Simulation summary

We ran r²SCAN on La6Ag2O (P21/c) and found that its V_zz(Ag) is 10.3 ×10²¹ V/m², its EFG asymmetry parameter η at the Ag site is 0.26, its V_zz(O) is 1.10 ×10²¹ V/m², its EFG asymmetry parameter η at the O site is 0.88, its magnitude of C_Q(O) is 0.683 MHz and its highest-frequency O NQR line is 0.184 MHz.

We ran r²SCAN on CsUVO₆ (cesium uranium vanadium oxide) (P2₁/c) and found that its V_zz(Cs) is -5.82 ×10²¹ V/m², its EFG asymmetry parameter η at the Cs site is 0.56, its magnitude of C_Q(Cs) is 0.483 MHz, its highest-frequency Cs NQR line is 0.100 MHz, its V_zz(U) is 89.3 ×10²¹ V/m² and its EFG asymmetry parameter η at the U site is 0.22.

We ran r²SCAN on Y₃RhPd₂In₂Sn (Amm2) and found that its V_zz(Rh) is 6.49 ×10²¹ V/m², its EFG asymmetry parameter η at the Rh site is 0.03, its V_zz(Pd) is 16.2 ×10²¹ V/m², its EFG asymmetry parameter η at the Pd site is 0.08, its magnitude of C_Q(Pd) is 259 MHz and its highest-frequency Pd NQR line is 77.7 MHz.

We ran r2SCAN+rVV10 on C10H16MgO14 (P2/m) and found that its V_zz(Mg) is 1.06 ×10²¹ V/m², its EFG asymmetry parameter η at the Mg site is 0.43, its magnitude of C_Q(Mg) is 5.11 MHz and its highest-frequency Mg NQR line is 1.48 MHz.

We ran r²SCAN on Sc₂NiRh₅B₂ (scandium nickel rhodium boride) (P4/mbm) and found that its V_zz(Sc) is -1.92 ×10²¹ V/m², its EFG asymmetry parameter η at the Sc site is 0.85, its magnitude of C_Q(Sc) is 10.2 MHz, its highest-frequency Sc NQR line is 2.02 MHz, its V_zz(Ni) is 8.18 ×10²¹ V/m² and its EFG asymmetry parameter η at the Ni site is 0.00.

We ran r²SCAN on Yb₂AmNbO₆ (ytterbium americium niobium oxide) (Pc) and found that its V_zz(Nb) is -3.10 ×10²¹ V/m², its EFG asymmetry parameter η at the Nb site is 0.36, its magnitude of C_Q(Nb) is 24.0 MHz and its highest-frequency Nb NQR line is 3.96 MHz.

When BaAg2SiSe3S (P1) is calculated with r2SCAN+rVV10, the V_zz(Ba) is -3.55 ×10²¹ V/m², the EFG asymmetry parameter η at the Ba site is 0.44, the magnitude of C_Q(Ba) is 20.3 MHz, the highest-frequency Ba NQR line is 10.4 MHz, the V_zz(Si) is -0.92 ×10²¹ V/m² and the EFG asymmetry parameter η at the Si site is 0.71.

We ran r²SCAN on the La-Mg-Ag compound La₃Mg₂Ag₄ (C2/m) and found that its V_zz(Mg) is 1.35 ×10²¹ V/m², its EFG asymmetry parameter η at the Mg site is 0.39, its magnitude of C_Q(Mg) is 6.52 MHz and its highest-frequency Mg NQR line is 1.90 MHz.

When Fr₂NaGa₃F₁₂ (francium sodium gallium fluoride) (R-3m) is calculated with r²SCAN, the V_zz(Ga) is -8.79 ×10²¹ V/m², the EFG asymmetry parameter η at the Ga site is 0.05, the magnitude of C_Q(Ga) is 36.3 MHz and the highest-frequency Ga NQR line is 18.2 MHz.

When Ca₂PtGe₂Si (Fmmm) is calculated with r²SCAN, the V_zz(Ge) is -5.13 ×10²¹ V/m², the magnitude of C_Q(Ge) is 24.3 MHz, the highest-frequency Ge NQR line is 3.89 MHz and the V_zz(Si) is -2.64 ×10²¹ V/m².

We ran r2SCAN+rVV10 on C8H18N3OP (P-1) and found that its V_zz(P) is -2.30 ×10²¹ V/m², its EFG asymmetry parameter η at the P site is 0.52, its V_zz(O) is 7.93 ×10²¹ V/m², its EFG asymmetry parameter η at the O site is 0.31, its magnitude of C_Q(O) is 4.91 MHz and its highest-frequency O NQR line is 1.45 MHz.

We ran r2SCAN+rVV10 on SrSn₂Se₄ (strontium tin selenide) (I222) and found that its V_zz(Sr) is -3.23 ×10²¹ V/m², its EFG asymmetry parameter η at the Sr site is 0.58, its magnitude of C_Q(Sr) is 23.8 MHz, its highest-frequency Sr NQR line is 3.86 MHz, its V_zz(Se) is 27.3 ×10²¹ V/m² and its EFG asymmetry parameter η at the Se site is 0.82.

When Rh3Cu (C2/m) is calculated with r²SCAN, the V_zz(Cu) is -0.76 ×10²¹ V/m², the EFG asymmetry parameter η at the Cu site is 0.49, the magnitude of C_Q(Cu) is 4.03 MHz and the highest-frequency Cu NQR line is 2.10 MHz.

When KCaCl3 (Cmcm) is calculated with r2SCAN+rVV10, the V_zz(K) is -0.25 ×10²¹ V/m², the EFG asymmetry parameter η at the K site is 0.65, the magnitude of C_Q(K) is 0.370 MHz, the highest-frequency K NQR line is 0.197 MHz, the V_zz(Ca) is 0.91 ×10²¹ V/m² and the EFG asymmetry parameter η at the Ca site is 0.49.

When Ti₃InO (titanium indium oxide) (Pm-3m) is calculated with r²SCAN, the V_zz(Ti) is -2.23 ×10²¹ V/m², the EFG asymmetry parameter η at the Ti site is 0.00, the magnitude of C_Q(Ti) is 13.3 MHz, the highest-frequency Ti NQR line is 2.86 MHz, the V_zz(In) is 0.00 ×10²¹ V/m² and the V_zz(O) is 0.00 ×10²¹ V/m².

When CsKC₂ (cesium potassium carbide) (Pnma) is calculated with r²SCAN, the V_zz(Cs) is -3.92 ×10²¹ V/m², the EFG asymmetry parameter η at the Cs site is 0.24, the magnitude of C_Q(Cs) is 0.325 MHz, the highest-frequency Cs NQR line is 0.069 MHz, the V_zz(K) is -1.22 ×10²¹ V/m² and the EFG asymmetry parameter η at the K site is 0.54.

When LuOsH₅ (lutetium osmium hydride) (Cmcm) is calculated with r²SCAN, the V_zz(Lu) is -9.35 ×10²¹ V/m², the EFG asymmetry parameter η at the Lu site is 0.15, the magnitude of C_Q(Lu) is 789 MHz and the highest-frequency Lu NQR line is 169 MHz.

When Ba₇Ru₄O₁₅Br₂ (R-3m) is calculated with r²SCAN, the V_zz(Br) is 0.01 ×10²¹ V/m².

We ran r²SCAN on SrAgGa₂Ge (strontium silver gallium germanide) (Imm2) and found that its V_zz(Ge) is -4.89 ×10²¹ V/m², its EFG asymmetry parameter η at the Ge site is 0.11, its magnitude of C_Q(Ge) is 23.2 MHz and its highest-frequency Ge NQR line is 3.86 MHz.

When C₄H₈CuO₆ (P-1) is calculated with r2SCAN+rVV10, the V_zz(Cu) is -15.3 ×10²¹ V/m², the EFG asymmetry parameter η at the Cu site is 0.03, the magnitude of C_Q(Cu) is 81.6 MHz and the highest-frequency Cu NQR line is 40.8 MHz.

We ran r²SCAN on Y₂CrTcSi₂C (Cm) and found that its V_zz(Cr) is -2.37 ×10²¹ V/m², its EFG asymmetry parameter η at the Cr site is 0.24, its magnitude of C_Q(Cr) is 8.59 MHz, its highest-frequency Cr NQR line is 4.34 MHz, its V_zz(Tc) is 5.32 ×10²¹ V/m² and its EFG asymmetry parameter η at the Tc site is 0.39.

We ran r2SCAN+rVV10 on C₁₃H₁₁FeN₂O₉ (P-1) and found that its V_zz(Fe) is -4.48 ×10²¹ V/m² and its EFG asymmetry parameter η at the Fe site is 0.52.

We ran r²SCAN on the Ag-Zn compound Ag₂Zn₇ (Cmcm) and found that its V_zz(Ag) is 1.11 ×10²¹ V/m² and its EFG asymmetry parameter η at the Ag site is 0.86.

When TiNb₂Se₄S₂ (R3m) is calculated with r2SCAN+rVV10, the V_zz(Ti) is -4.83 ×10²¹ V/m², the EFG asymmetry parameter η at the Ti site is 0.00, the magnitude of C_Q(Ti) is 28.9 MHz and the highest-frequency Ti NQR line is 6.18 MHz.